First-principles data

tetragonal ZnPtK2O in I4mm
functional: DFT-r2SCAN
unit cell volume (Z = 2): 267.6 Å³
volume per atom: 26.76 Å³

monoclinic Cs3NiO6 in C2
functional: r2SCAN+U
unit cell volume: 993.6 Å³
number of formula units Z: 4

hexagonal SnNi2Au in P-6m2
functional: PW91
unit cell volume (4 atoms): 67.62 Å³

tetragonal ordered Li0.5K0.5F in P4/mmm
functional: DFT-PBEsol
unit cell volume: 59.78 Å³
number of atoms in the cell: 4
volume per atom: 14.94 Å³